{"formula": "Na2LiUBr6", "sg": "P21/c", "xc": "r2SCAN+U", "other spins edge below the valence band top [eV]": 2.39, "other spins edge above the conduction band bottom [eV]": 0.25}
{"formula": "monoclinic Cl6 Li1 Mo1 Rb1", "sg": "C2, no. 5", "xc": "r2SCAN+U+rVV10", "other spins edge below the valence band top [eV]": 0.72, "other spins edge above the conduction band bottom [eV]": 1.18}
{"formula": "rhombohedral Gd1 O13 Pb4 Sb3", "sg": "R3m, no. 160", "xc": "r²SCAN", "other spins edge below the valence band top [eV]": 0.11, "other spins edge above the conduction band bottom [eV]": 0.00}
{"formula": "rhombohedral Ac3 Np1 Rb3 S8", "sg": "R-3m, no. 166", "xc": "r2SCAN+rVV10", "other spins edge below the valence band top [eV]": 0.76, "other spins edge above the conduction band bottom [eV]": 0.72}